HISS gives monoclinic aluminum niobate a calculated smallest direct gap of 6.353 eV.

r2SCAN meta-GGA gives Al4CaIr2Ni in No. 166 a magnetisation of 0.055 T and a spin polarisation at Fermi level of 23 %.

r²SCAN + spin-orbit coupling predicts that cubic antiperovskite BrK3O has a valence split off energy of 0.023 eV, a valence spin splitting of 0.00 meV, a valence spin splitting coefficient α of 0.00 eV Å, a conduction spin splitting of 0.00 meV and a conduction spin splitting coefficient α of 0.00 eV Å.

HSE06 hybrid DFT predicts that the point defect As(Al) in Al2O3 glass (remark: this method failed its lab check; a learned potential made the glass) has a standard deviation over sites of the transition level above valence band (+2/+1) of 0.59 eV, a standard deviation over sites of the transition level above valence band (+1/0) of 0.53 eV, a standard deviation over sites of the transition level above valence band (0/-1) of 0.64 eV and a standard deviation over sites of the transition level above valence band (+2/0) of 0.54 eV.